{"compound": "LaCo3O6", "space_group": "Cmcm", "system": "temperature: 300", "method": "Boltzmann equation in r²SCAN", "mean lattice thermal conductivity at 300 K by the Boltzmann equation in r2SCAN [W/(m K)]": 34.70, "lattice thermal conductivity in r2SCAN at 300 K in the worst direction [W/(m K)]": 13.45, "ratio of the lattice thermal conductivity in r2SCAN at 300 K in the best direction to that in the worst": 3.7, "mean width of the phonons, as a share of their frequency, in r2SCAN at 300 K [%]": 0.5, "share of the lattice thermal conductivity that is tunnelling between modes at 300 K by the Boltzmann equation in r2SCAN [%]": 0.97}
{"compound": "ZrVO4", "space_group": "C2/c", "system": "temperature: 300", "method": "Boltzmann equation in r²SCAN", "remark": "without scattering by spins", "mean lattice thermal conductivity at 300 K by the Boltzmann equation in r2SCAN [W/(m K)]": 8.18, "lattice thermal conductivity in r2SCAN at 300 K in the worst direction [W/(m K)]": 6.62, "ratio of the best direction's lattice thermal conductivity to the worst's at 300 K by the Boltzmann equation in r2SCAN": 1.44}